We ran r2SCAN on the O(i)–Al(Ge) pair in Ge (germanium) and found that its pair binding energy (energy cost of separating the pair) for Al(Ge)^1- + O(i)^0 -> (Al(Ge)–O(i))^1- is 0.76 eV.
When the Sc(Hf)–Mg(Hf) pair in HfO2 (hafnium(IV) oxide) [Pca2_1] is calculated with PBE0 (remark: the host may rearrange around Mg_Hf–Sc_Hf(+1); the host may rearrange around Mg_Hf(+1)), the pair binding energy (energy cost of separating the pair) for Mg(Hf)^1+ + Sc(Hf)^0 -> (Mg(Hf)–Sc(Hf))^1+ is 0.72 eV.
When the Si(Zn)–F(O) pair in ZnO (zinc monoxide) is calculated with r2SCAN, the pair binding energy (energy cost of separating the pair) for F(O)^1+ + Si(Zn)^2+ -> (F(O)–Si(Zn))^3+ is -1.42 eV.
We ran HSE06 on the O(i)–O(i) pair in beta-trisilicon tetranitride (remark: O_i–O_i(-4) may not be converged; O_i–O_i can rearrange into a lower defect; the host may rearrange around O_i(-2)) and found that its pair binding energy (energy cost of separating the pair) for EF at the CBM is -1.28 eV.